DFT results

At the DFT (PBEsol) level, ordered Ga0.5Al0.5P (Pmm2) shows a unit-cell volume (12 atoms) of 243.5 Å³. According to r2SCAN+rVV10, Se6 Sn1 Tl2 Zr2 (C2/m) has a unit-cell volume of 631.2 Å³, a number of atoms in the cell of 22 and a volume per atom of 28.69 Å³.